{"compound": "Ag14Mn2Te9", "space_group": "P-1", "method": "hybrid DFT (HSE06)", "calculated bandgap [eV]": 0.7}
{"compound": "Ho2NBrCl2", "space_group": "C2/m", "method": "hybrid DFT (HSE06)", "remark": "4f levels left out", "calculated bandgap [eV]": 2.9}